Co$_{3}$YB$_{2}$ [P6/mmm, #191] by r2SCAN+rVV10 (remark: in its own antiferromagnetic order) → magnetization M 0.00 μ_B/atom